Compound & Symmetry & System & Method & Remark & Result \\
\hline
cubic CaF$_{2}$ & - & Cu interstitial (Cu$_\text{i}$) & r2SCAN with HSE06 band edges & - & number of unpaired spins in charge state +3 2; number of unpaired spins in charge state +2 1; number of unpaired spins in charge state +1 0.00; number of unpaired spins in charge state 0 1; number of unpaired spins in charge state -1 0.00 \\
Sn(110) [I4$_{1}$/amd]/PdSi(011) [Pnma] interface & - & - & r2SCAN+rVV10 & - & work of separation (WoS) 1.56 J m-2; closest atomic contact across the interface 2.59 Å; interfacial contact potential -0.329 eV \\
LuNbO$_{4}$ & C2/m & electron carriers & r2SCAN+SOC & - & absolute Seebeck coefficient S(T = 300 K) at doping level N = 1e+18 cm⁻³ -539 uV/K; absolute Seebeck coefficient S(T = 300 K) at doping level N = 1e+19 cm⁻³ -342 uV/K; absolute Seebeck coefficient S(T = 300 K) at doping level N = 1e+20 cm⁻³ -161 uV/K; absolute Seebeck coefficient S(T = 300 K) at doping level N = 1e+21 cm⁻³ -45 uV/K \\
TaFeB & P$\bar{6}$2m & - & r2SCAN meta-GGA & - & incompressibility 264 GPa \\
YSbO$_{4}$ & P$\bar{1}$ & - & r2SCAN meta-GGA & - & volume per atom 12.5 Å³ per atom \\
ZnAl$_{10}$O$_{16}$ & R3m & Al vacancy (VAl), at (0, 0, 0.62), Wyckoff 3a & r2SCAN with HSE06 band edges & - & (2-/3-) triple acceptor level above the valence band 2.59 eV; (2-/3-) triple acceptor level below the conduction band 3.81 eV \\
LaYIrO$_{5}$ & C2/m & - & HSE06 hybrid DFT & - & volume per atom 14.1 Å³ per atom \\
Mg3AuZn2 & Cmmm & - & r2SCAN meta-GGA & - & avg. Bader vol. (Mg) 6.1 Å^3; avg. Bader vol. (Au) 33.0 Å^3; avg. Bader vol. (Zn) 26.5 Å^3 \\
Zr6N7 & Cmcm & - & r2SCAN meta-GGA & - & incompressibility 239 GPa \\
Cu$_{2}$Ga$_{2}$SeS$_{3}$ & C2 & - & r2SCAN meta-GGA & - & formation energy relative to the convex hull 5 meV per atom; cohesive energy per atom 3.78 eV per atom; density 4.74 g/cm³ \\
LiMg$_{2}$GaSe$_{4}$ & Pmn2$_{1}$ & - & r2SCAN+rVV10 & - & density 3.72 g/cm³; energy relative to the most stable decomposition products 17 meV per atom; cohesive energy per atom 3.63 eV per atom \\
Ni$_{3}$ZnC & Pm$\bar{3}$m & - & r2SCAN meta-GGA & has imaginary modes & wavenumber of the most imaginary phonon mode -47 cm⁻¹; phonon cut-off frequency ν$_{max}$ 736 cm⁻¹ \\
rocksalt PbSe & - & uniaxial strain ∥ [111]: -2.4% & PET-OMAD-S (machine-learned potential) & - & lowest ω$_{opt}$(Γ) (< 0 if imaginary) 48.31 cm⁻¹ \\
Sc$_{4}$Pt$_{2}$In & P6$_{3}$/mmc & - & r2SCAN meta-GGA & - & total DOS at the Fermi energy calculated with SOC 0.70 per eV per atom \\
Cs$_{4}$Ga$_{2}$Se$_{5}$ & P$\bar{1}$ & temp. 300 K & r2SCAN+rVV10 & - & κ$_{lat}$ (a axis) 0.28 W/(m K); κ$_{lat}$ (b axis) 0.46 W/(m K); κ$_{ph}$ ∥ c 0.39 W/(m K) \\
La$_{4}$BeAl$_{2}$SiO$_{12}$ & I4/mmm & - & HSE06 hybrid DFT & - & E$_{f}$ -3.28 eV per atom \\
ZnMoN2 & P3m1 & - & SCAN+rVV10 & - & mean density of states in a window of roughly ±0.4 eV centred on E$_{F}$ 0.462 states/eV per atom \\
Pt$_{5}$InSb & P4/mmm & - & r2SCAN meta-GGA & - & L* value 86; color coordinate a* -3; CIELAB b* 4; C* value in CIELAB color space 4 \\
Ni$_{5}$Rh$_{2}$Zn & Fmmm & - & r2SCAN meta-GGA & metallic, and in good metals electrons carry most of the heat & B/G 2.23; longitudinal sound velocity v$_{L}$ 5.81 km/s; v$_{t}$ 3.07 km/s; Debye sound velocity v$_{D}$ 3.44 km/s; Θ$_{D}$ 450 K; minimum lattice contribution to the thermal conductivity 1.3 W/(m K) \\
Sr$_{4}$PSbCl$_{2}$ & P2/m & - & DSH & - & calculated band gap 1.97 eV \\
Fe$_{7}$AuB$_{7}$ & Cmcm & - & r2SCAN meta-GGA & - & density 8.43 g/cm³; energy relative to the most stable decomposition products 31 meV per atom; cohesive energy per atom 5.51 eV per atom; DOS(E$_{F}$) 0.45 per eV per atom \\
CaTaRh & P4/nmm & - & r2SCAN meta-GGA & - & interband part of Im ε(ω) at a photon energy of 0.5 eV 20; interband part of Im ε(ω) at a photon energy of 0.75 eV 15; interband part of Im ε(ω) at a photon energy of 1 eV 7.8; interband part of Im ε(ω) at a photon energy of 1.25 eV 10; interband part of Im ε(ω) at a photon energy of 1.5 eV 11; interband part of Im ε(ω) at a photon energy of 2 eV 16 \\
Tm$_{3}$Ni$_{6}$Si$_{2}$ & Im$\bar{3}$m & - & r2SCAN meta-GGA & - & ⟨q$_{Bader}$⟩(Tm) 1.43 e; ⟨q$_{Bader}$⟩(Ni) -0.55 e; ⟨q$_{Bader}$⟩(Si) -0.40 e \\
KBaZrSbO$_{6}$ & P4/mmm & - & r2SCAN meta-GGA & - & density 5.85 g/cm³; cohesive energy per atom 5.52 eV per atom \\
IrAsTe & Pmn2$_{1}$ & biaxial ε$_{∥}$ = -1%, (100) plane & SevenNet-0 (machine-learned potential) & - & strain energy per atom 1.919 meV per atom; mean in-plane normal stress in the tension-positive convention -1.445 GPa \\
Ca$_{2}$Ru$_{2}$O$_{7}$ & Ima2 & - & r2SCAN and HSE06 & - & static dielectric constant ε$_{0}$ 36.6 \\
MgAg$_{6}$Al$_{2}$ & C2/c & - & r2SCAN meta-GGA & - & V$_{zz}$ at the Mg nucleus -0.15 ×10²¹ V/m²; EFG asymmetry (Mg) 0.21; magnitude of the Mg quadrupole coupling constant 0.710 MHz; highest Mg NQR frequency 0.211 MHz; V$_{zz}$ at the Al nucleus -0.46 ×10²¹ V/m²; EFG asymmetry (Al) 0.47 \\
Sc$_{4}$Zr$_{3}$O$_{12}$ & P$\bar{1}$ & - & r2SCAN meta-GGA & - & RMS atomic displacement (O, a axis, 298 K) 0.080 Å; √⟨u_b²⟩ of O at 298 K 0.080 Å; u$_{rms}$ of O along c at 298 K 0.079 Å \\
Hf5TiCuTe2 & Amm2 & - & r2SCAN meta-GGA & - & volume per atom 20.2 Å³ per atom \\
Ca$_{3}$Ni$_{7}$Al$_{2}$ & R$\bar{3}$m & - & r2SCAN meta-GGA & - & C11 167 GPa; C12 62.9 GPa; C13 68.0 GPa; C33 196 GPa; C44 47.8 GPa; C14 11.1 GPa \\
BaAgCuSi & R3m & - & DFT (PBEsol) & - & lowest ω$_{opt}$(Γ) (< 0 if imaginary) 68.87 cm⁻¹; phonon contribution to the basal-plane electrical resistivity at 300 K 19.42 uOhm cm; c-axis resistivity due to electron-phonon scattering at 300 K 61.95 uOhm cm; electron-phonon interaction constant lambda 0.463; mean free path of electrons at 300 K 7.025 nm \\
ordered Mg$_{0.75}$Hg$_{0.25}$O & Cmmm & Mg-site Li (LiMg), Wyckoff 4f, x = 0.25, y = 0.25, z = 0.5, chemical potentials from the competing phases the host would decompose into & r2SCAN with HSE06 band edges & further charges may be stable & E$_{form}$ at the VBM (q = +1) 1.16 eV; E$_{form}$ at the VBM (q = -1) 0.85 eV \\